First-principles data

amorphous As35Sb31Se34; r2SCAN+rVV10 (remark: a learned potential made the glass); constant-volume specific heat (harmonic approximation, 100 K): 0.203 kJ/(kg K); constant-volume specific heat (harmonic approximation, 150 K): 0.237 kJ/(kg K); constant-volume specific heat (harmonic approximation, 200 K): 0.252 kJ/(kg K); constant-volume specific heat (harmonic approximation, 250 K): 0.259 kJ/(kg K); constant-volume specific heat (harmonic approximation, 300 K): 0.264 kJ/(kg K); constant-volume specific heat (harmonic approximation, 400 K): 0.268 kJ/(kg K)
amorphous Fe63B24Nb13; r2SCAN (remark: a learned potential made the glass); constant-volume specific heat (harmonic approximation, 500 K): 0.466 kJ/(kg K); constant-volume specific heat (harmonic approximation, 600 K): 0.475 kJ/(kg K)
amorphous silicon-boron-carbon (36 at.% Si, 58 at.% B and 6 at.% C, ρ = 2.074 g/cm³); r2SCAN+rVV10 (remark: a learned potential made the glass); constant-volume specific heat (harmonic approximation, 500 K): 1.20 kJ/(kg K); constant-volume specific heat (harmonic approximation, 600 K): 1.27 kJ/(kg K)
amorphous Hf51Si24Y19La6 oxide; r2SCAN+rVV10 (remark: a learned potential made the glass); constant-volume specific heat (harmonic approximation, 500 K): 0.408 kJ/(kg K); constant-volume specific heat (harmonic approximation, 600 K): 0.424 kJ/(kg K)